First-principles data

We ran r²SCAN on Ac3Ga6O14 (space group P321) and found that its magnetic moment is 0.04 μB per atom.

We ran r²SCAN on Ca2PdAu (space group Fm-3m) and found that its 450 nm reflectance is 52 %, its 550 nm reflectance is 68 %, its 633 nm reflectance is 74 % and its 650 nm reflectance is 74 %.